Calculated properties

Calculations on conduction electrons in half-Heusler ZrRhSb with HSE06 with spin–orbit coupling yield a highest power factor over relaxation time (300 K) of 19 ×10¹⁰ W/(m K² s), a highest power factor over relaxation time (600 K) of 54 ×10¹⁰ W/(m K² s) and a highest power factor over relaxation time (900 K) of 92 ×10¹⁰ W/(m K² s). Calculations on conduction electrons in corundum-type In2S3 with HSE06 with spin–orbit coupling yield a highest power factor over relaxation time (300 K) of 1.3 ×10¹⁰ W/(m K² s), a highest power factor over relaxation time (600 K) of 3.6 ×10¹⁰ W/(m K² s) and a highest power factor over relaxation time (900 K) of 6.5 ×10¹⁰ W/(m K² s). With r²SCAN with spin–orbit coupling, we obtain for conduction electrons in tetragonal ZnBeTe2 in P-4m2 a highest power factor over relaxation time (300 K) of 13 ×10¹⁰ W/(m K² s), a highest power factor over relaxation time (600 K) of 45 ×10¹⁰ W/(m K² s) and a highest power factor over relaxation time (900 K) of 87 ×10¹⁰ W/(m K² s). Calculations on electrons in Ba2CaMoO6 in Fm-3m with HSE06 with spin–orbit coupling yield a highest power factor over relaxation time (300 K) of 15 ×10¹⁰ W/(m K² s), a highest power factor over relaxation time (600 K) of 40 ×10¹⁰ W/(m K² s) and a highest power factor over relaxation time (900 K) of 60 ×10¹⁰ W/(m K² s). Calculations on conduction electrons in cubic Ru2VGa in Fm-3m with HSE06 with spin–orbit coupling yield a highest power factor over relaxation time (300 K) of 6.7 ×10¹⁰ W/(m K² s), a highest power factor over relaxation time (600 K) of 18 ×10¹⁰ W/(m K² s) and a highest power factor over relaxation time (900 K) of 33 ×10¹⁰ W/(m K² s). Calculations on valence-band holes in triclinic Pb2(HF2)(PF6)F2 in P-1 with HSE06 with spin–orbit coupling yield a highest power factor over relaxation time (300 K) of 8.1 ×10¹⁰ W/(m K² s), a highest power factor over relaxation time (600 K) of 14 ×10¹⁰ W/(m K² s) and a highest power factor over relaxation time (900 K) of 16 ×10¹⁰ W/(m K² s). With r²SCAN with spin–orbit coupling, we obtain for electrons in Ag2GeTeO6 in R3 (remark: The undoped crystal's own electrons and holes change the coefficient by 10 μV/K or more up to 10¹⁸ per cm³ at 900 K, and the second set's often at heavier doping and lower temperature too. Those values hang on the gap, and on giving electrons and holes the same relaxation time. r2SCAN usually makes a gap too narrow. HSE06 gives these bands a gap of 1.97 eV) a highest power factor over relaxation time (300 K) of 2.2 ×10¹⁰ W/(m K² s), a highest power factor over relaxation time (600 K) of 6.0 ×10¹⁰ W/(m K² s) and a highest power factor over relaxation time (900 K) of 11 ×10¹⁰ W/(m K² s). With r²SCAN with spin–orbit coupling, we obtain for valence-band holes in monoclinic WO(P2O7) in C2/m (remark: The holes are so heavy that they may hop rather than move in bands, which the calculation assumes) a highest power factor over relaxation time (300 K) of 6.9 ×10¹⁰ W/(m K² s), a highest power factor over relaxation time (600 K) of 7.2 ×10¹⁰ W/(m K² s) and a highest power factor over relaxation time (900 K) of 6.7 ×10¹⁰ W/(m K² s). With HSE06 with spin–orbit coupling, we obtain for valence-band holes in monoclinic BaC2S2O6F6 in C2/c (remark: The holes are so heavy that they may hop rather than move in bands, which the calculation assumes) a highest power factor over relaxation time (300 K) of 8.8 ×10¹⁰ W/(m K² s), a highest power factor over relaxation time (600 K) of 10 ×10¹⁰ W/(m K² s) and a highest power factor over relaxation time (900 K) of 10 ×10¹⁰ W/(m K² s). With HSE06 with spin–orbit coupling, we obtain for conduction electrons in tetragonal Zn2GeSiP4 in I-4 a highest power factor over relaxation time (300 K) of 9.6 ×10¹⁰ W/(m K² s), a highest power factor over relaxation time (600 K) of 33 ×10¹⁰ W/(m K² s) and a highest power factor over relaxation time (900 K) of 64 ×10¹⁰ W/(m K² s). Calculations on valence-band holes in orthorhombic ZnBeS2 in Pmc2_1 with HSE06 with spin–orbit coupling yield a highest power factor over relaxation time (with a coefficient of at least 100 microvolt per K, 300 K) of 4.6 ×10¹⁰ W/(m K² s) and a highest power factor over relaxation time (with a coefficient of at least 100 microvolt per K, 600 K) of 21 ×10¹⁰ W/(m K² s). Calculations on holes in Bi4V2O11 in P-1 with r²SCAN with spin–orbit coupling yield a highest power factor over relaxation time (300 K) of 10 ×10¹⁰ W/(m K² s), a highest power factor over relaxation time (600 K) of 14 ×10¹⁰ W/(m K² s) and a highest power factor over relaxation time (900 K) of 15 ×10¹⁰ W/(m K² s). Calculations on holes in AgBiMo2O8 in I-4m2 with r²SCAN with spin–orbit coupling yield a highest power factor over relaxation time (300 K) of 7.4 ×10¹⁰ W/(m K² s), a highest power factor over relaxation time (600 K) of 7.7 ×10¹⁰ W/(m K² s) and a highest power factor over relaxation time (900 K) of 6.4 ×10¹⁰ W/(m K² s). Calculations on valence-band holes in cubic TaRuAs in F-43m with r²SCAN with spin–orbit coupling (remark: The undoped crystal's own electrons and holes change the coefficient by 10 μV/K or more up to 10¹⁹ per cm³ at 900 K, and the second set's often at heavier doping and lower temperature too. Those values hang on the gap, and on giving electrons and holes the same relaxation time. r2SCAN usually makes a gap too narrow. HSE06 gives these bands a gap of 1.32 eV) yield a highest power factor over relaxation time (with a coefficient of at least 100 microvolt per K, 300 K) of 23 ×10¹⁰ W/(m K² s). Calculations on electrons in CaSn2F6 in P-1 with HSE06 with spin–orbit coupling yield a highest power factor over relaxation time (with a coefficient of at least 100 microvolt per K, 300 K) of 7.2 ×10¹⁰ W/(m K² s). Calculations on electrons in In4Sn3O12 in P1 with r²SCAN with spin–orbit coupling yield a highest power factor over relaxation time (300 K) of 1.8 ×10¹⁰ W/(m K² s), a highest power factor over relaxation time (600 K) of 5.0 ×10¹⁰ W/(m K² s) and a highest power factor over relaxation time (900 K) of 9.0 ×10¹⁰ W/(m K² s).